Calculated properties

We ran DFT (r2SCAN) on SrMg<sub>5</sub>Ge<sub>3</sub> in Pnma, orthorhombic and found that its density is 3.59 g/cm³, its energy above competing phases is 5 meV/atom and its cohesive energy is 2.89 eV/atom.

When Mg2ZnSb2 in P3m1 is calculated with DFT (r2SCAN), the density is 4.82 g/cm³, the energy above competing phases is 19 meV/atom and the cohesive energy is 2.33 eV/atom.

When AgZnBSe<sub>3</sub> in C222<sub>1</sub>, orthorhombic is calculated with r2SCAN+rVV10, the density is 5.81 g/cm³, the energy above competing phases is 50 meV/atom and the cohesive energy is 3.55 eV/atom.

When Sr<sub>4</sub>AgTe<sub>5</sub> in P3m1, trigonal is calculated with DFT (r2SCAN), the density is 4.97 g/cm³, the cohesive energy is 3.69 eV/atom and the states at Fermi level is 0.477 per eV per atom.

We ran DFT (r2SCAN) on ordered W<sub>0.2</sub>Mo<sub>0.8</sub> in C2/m, monoclinic and found that its density is 12.01 g/cm³, its energy above competing phases is 3 meV/atom, its cohesive energy is 6.09 eV/atom and its states at Fermi level is 0.52 per eV per atom.

We ran DFT (r2SCAN) on Li<sub>4</sub>Pd in C2/m, monoclinic and found that its density is 2.72 g/cm³, its cohesive energy is 2.29 eV/atom and its states at Fermi level is 0.336 per eV per atom.

We ran r2SCAN+rVV10 on Hg2CdZnSe4 in I-42m and found that its density is 6.87 g/cm³, its energy above competing phases is 20 meV/atom and its cohesive energy is 2.41 eV/atom.

We ran DFT (r2SCAN) on PbRhTe in P21/c and found that its density is 10.16 g/cm³, its energy above competing phases is -47 meV/atom, its cohesive energy is 3.91 eV/atom and its states at Fermi level is 0.15 per eV per atom.